Computed values

| crystal | symmetry | system | functional | remark | result |
|---|---|---|---|---|---|
| Ag2CdGeTe2Se2 | C2 | Mn on Ge's site | r²SCAN+rVV10 with HSE06 band edges | further charges may be stable | N_unpaired (q = +1) 2; N_unpaired (q = -1) 4 |
| Na2Yb(CO3)2F | C2/c | - | r2SCAN | - | saturation magnetization 0.080 T |